First-principles data

tetragonal Ti2NiSi2 [P4/mbm, no. 127] by r²SCAN => calculated energy gap 0.00 eV
cotunnite-type magnesium dihydride by DD-PBE0 => calculated energy gap 2.95 eV
rhombohedral Ba2AgAs [R-3m, no. 166], lattice fixed to that of Ba2AgP by PBEsol => calculated energy gap 0.47 eV
monoclinic Na6Si3OS8 [P21/c, no. 14], at the r2SCAN geometry by LAK => calculated energy gap 4.27 eV [measured: Na6Si3OS8 (monoclinic): band gap 3.57 eV]